Compound & Symmetry & Functional & Result \\
\hline
Sc2Ru5AlB2 & P4/mbm & r²SCAN & resistivity × MFP, worst axis 21.8 ×10⁻¹⁶ Ω m² \\
Sc4SiSb & P21/m & r²SCAN & resistivity × MFP, worst axis 89.6 ×10⁻¹⁶ Ω m² \\
Ba2Au4Zn3Sn & P-4m2 & r²SCAN & resistivity × MFP, worst axis 49.5 ×10⁻¹⁶ Ω m² \\
Pd2ZrSn & P63/mmc & r²SCAN & resistivity × MFP, worst axis 21.5 ×10⁻¹⁶ Ω m² \\
La3Rh8Pd & R-3m & r²SCAN & resistivity × MFP, worst axis 23.3 ×10⁻¹⁶ Ω m² \\
Y6GeAs3S2 & C2/m & r²SCAN & resistivity × MFP, worst axis 47.2 ×10⁻¹⁶ Ω m² \\
Pd5Pt6Cu & Immm & r²SCAN & resistivity × MFP, worst axis 8.06 ×10⁻¹⁶ Ω m² \\
V2CSe2 & R-3m & r2SCAN+rVV10 & resistivity × MFP, worst axis 266 ×10⁻¹⁶ Ω m² \\
La3Rh4Al2 & C2/m & r²SCAN & resistivity × MFP, worst axis 27.6 ×10⁻¹⁶ Ω m² \\
Sc4ZrIn3 & I4/mmm & r²SCAN & resistivity × MFP, worst axis 39.2 ×10⁻¹⁶ Ω m² \\
Zr4Ta2In3N3 & C2/c & r²SCAN & resistivity × MFP, worst axis 44.3 ×10⁻¹⁶ Ω m² \\
CrMn6Co5 & Cmmm & r²SCAN & resistivity × MFP, worst axis 18.8 ×10⁻¹⁶ Ω m²; degree of transport spin polarisation 43 % \\